Computed values

Calculations on LiCaP (Pnma) with r2SCAN yield a unit cell volume (Z = 4) of 228.2 Å³ and a volume per atom of 19.02 Å³.
With EAM (force field), we obtain for Fe2CoNi (Pmmm) a conventional cell volume (4 atoms) of 45.48 Å³ and a volume per atom of 11.37 Å³.
With PET-OMat-S (machine-learned potential), we obtain for Al2Pt3Ni5 (Pm, No. 6) a cell volume V (Z = 1) of 128.1 Å³.
With r2SCAN, we obtain for Cu2Ta (P63/mmc, No. 194) a conventional cell volume (6 atoms) of 82.74 Å³.
Calculations on AlB7P8 (Fmm2, No. 42) with GFN1-xTB (tight binding) yield a cell volume (Z = 4) of 1063 Å³.
With PBEsol, we obtain for Ni2Zr (Fd-3m, No. 227) a unit cell volume (Z = 8) of 320.7 Å³.
Calculations on GeTi3O8 (C2, No. 5) with rigid-ion Morse (force field) yield a volume of the unit cell of 543.2 Å³ and a number of formula units Z of 2.
With PET-OMat-S (machine-learned potential), we obtain for HgMgSe2 (C2/c, No. 15) (remark: doubtful: it relaxed to a cell whose proportions differ from the given one's by over 8%) a cell volume V of 443.4 Å³, a number of formula units Z of 4 and a volume per atom of 27.71 Å³.